Calculated properties

compound	space group	method	theoretical VBM–CBM gap [eV]
Ni2 O12 S3	R-3	HSE06 hybrid DFT	1.0
N1 Ti1 V1	P2<sub>1</sub>/c	HSE06 hybrid DFT	0.0
Gd3OsO7	Amm2	HSE06 hybrid DFT	2.3
H1 Li1 O4 S1	P2<sub>1</sub>/c	HSE06 hybrid DFT	8.2